{"formula": "Hf2CS2", "sg": "I4/mmm", "xc": "r2SCAN+rVV10", "volume of the unit cell [Å³]": 203.8, "number of atoms in the cell": 10}
{"formula": "LaPbS₂F", "sg": "P4/nmm, #129", "xc": "optPBE-vdW", "volume of the unit cell (10 atoms) [Å³]": 247.7}
{"formula": "CuMn₂KSb₂", "sg": "I4₁md, #109", "xc": "DFT-r2SCAN", "volume of the unit cell (Z = 4) [Å³]": 589.9, "volume per atom [Å³]": 24.58}
{"formula": "ReSn₄Na₁₅O₁₈F₂", "sg": "P1̄, #2", "xc": "r2SCAN+rVV10", "volume of the unit cell [Å³]": 948.8, "number of formula units Z": 2}
{"formula": "Sc3Al4Ge2", "sg": "P-62m", "xc": "DFT-r2SCAN", "volume of the unit cell [Å³]": 161.4, "number of atoms in the cell": 9}
{"formula": "ordered Ir₃Te₁.₅S₀.₅", "sg": "R3, #146", "xc": "DFT-r2SCAN", "volume of the unit cell (hexagonal axes, 30 atoms) [Å³]": 572.3}
{"formula": "ZnCu₂SiTe₄", "sg": "Pc, #7", "xc": "DFT-r2SCAN", "volume of the unit cell (16 atoms) [Å³]": 425.3, "volume per atom [Å³]": 26.58}
{"formula": "CSe2", "sg": "P42/mnm", "xc": "optB86b-vdW", "volume of the unit cell [Å³]": 178.4, "number of atoms in the cell": 6}
{"formula": "Cu4ZrTe4", "sg": "I-42m", "xc": "DFT-r2SCAN", "volume of the unit cell (Z = 2) [Å³]": 447.3}
{"formula": "Bi4GeS7", "sg": "P-3m1", "xc": "HSE06+D3", "volume of the unit cell (12 atoms) [Å³]": 285.2, "volume per atom [Å³]": 23.77}
{"formula": "Sn₄GePI", "sg": "Fdd2, #43", "xc": "r2SCANh", "volume of the unit cell [Å³]": 1689, "number of formula units Z": 8, "volume per atom [Å³]": 30.16}
{"formula": "Tl₃BrI₂", "sg": "P4/mmm, #123", "xc": "DFT-PBE", "volume of the unit cell [Å³]": 222.6, "number of atoms in the cell": 6}
{"formula": "CsAgHfSe3", "sg": "Cmcm", "xc": "r2SCAN+rVV10", "volume of the unit cell (24 atoms) [Å³]": 657.6}
{"formula": "cobaltous fluoride", "sg": "P3̄m1, #164", "xc": "DFT-r2SCAN", "volume of the unit cell (12 atoms) [Å³]": 137.9}
{"formula": "rock-salt InAs", "sg": "Fm-3m", "xc": "GFN1-xTB (tight binding)", "volume of the unit cell [Å³]": 156.2, "number of formula units Z": 4}
{"formula": "ordered Si₀.₅Ge₀.₅", "sg": "Pm, #6", "xc": "DFT-PBEsol", "volume of the unit cell [Å³]": 255.1, "number of atoms in the cell": 12, "volume per atom [Å³]": 21.26}
{"formula": "stannic selenide", "sg": "R3̄m, #166", "xc": "SCAN+rVV10", "volume of the unit cell (hexagonal axes, 9 atoms) [Å³]": 241.1}
{"formula": "Pb2CdSe2Te", "sg": "P-3m1", "xc": "DFT-r2SCAN", "volume of the unit cell (Z = 1) [Å³]": 172.9}
{"formula": "Sr6ZrO8", "sg": "Fm-3m", "xc": "PBE0", "volume of the unit cell (60 atoms) [Å³]": 1039, "volume per atom [Å³]": 17.32}
{"formula": "Bi₄Cu₃La₃", "sg": "I4̄3d, #220", "xc": "r2SCAN+rVV10", "volume of the unit cell [Å³]": 1007, "number of formula units Z": 4, "volume per atom [Å³]": 25.18}
{"formula": "AuZn5", "sg": "P-62m", "xc": "DFT-r2SCAN", "volume of the unit cell [Å³]": 87.03, "number of formula units Z": 1}
{"formula": "AuYCs₂Cl₆", "sg": "Fm3̄m, #225", "xc": "DFT-PBE", "volume of the unit cell [Å³]": 1273, "number of formula units Z": 4}
{"formula": "cubic perovskite VSrO₃", "xc": "DFT-r2SCAN", "volume of the unit cell [Å³]": 56.65, "number of atoms in the cell": 5, "volume per atom [Å³]": 11.33}
{"formula": "AgCdInS3", "sg": "Cm", "xc": "DFT-r2SCAN", "volume of the unit cell [Å³]": 299.0, "number of formula units Z": 2}
{"formula": "InKS₂", "sg": "C2/c, #15", "xc": "optB86b-vdW", "volume of the unit cell (Z = 16) [Å³]": 1788, "volume per atom [Å³]": 27.94}
{"formula": "Ti₂Ag₃F₁₄", "sg": "C2/m, #12", "xc": "r2SCAN+U", "volume of the unit cell [Å³]": 702.2, "number of atoms in the cell": 38}
{"formula": "Sr3Mn2Sn7", "sg": "Cmmm", "xc": "DFT-r2SCAN", "volume of the unit cell (Z = 2) [Å³]": 670.1}
{"formula": "Fe₂Na₃N₄", "sg": "Pnma, #62", "xc": "DFT-r2SCAN", "volume of the unit cell (Z = 4) [Å³]": 474.8, "volume per atom [Å³]": 13.19}
{"formula": "beta-gallium monosulfide", "xc": "PET-OMat-S+D3(BJ) (machine-learned potential)", "volume of the unit cell (Z = 4) [Å³]": 171.7}
{"formula": "MnNbSi", "sg": "P6̄2m, #189", "xc": "DFT-PBE", "volume of the unit cell (Z = 3) [Å³]": 125.7}
{"formula": "ScMo5", "sg": "P4/mmm", "xc": "PET-OMAD-S (machine-learned potential)", "volume of the unit cell (6 atoms) [Å³]": 96.05}
{"formula": "SnLa₂O₂", "sg": "I4/mmm, #139", "xc": "DFT-r2SCAN", "volume of the unit cell [Å³]": 239.4, "number of atoms in the cell": 10, "volume per atom [Å³]": 23.94}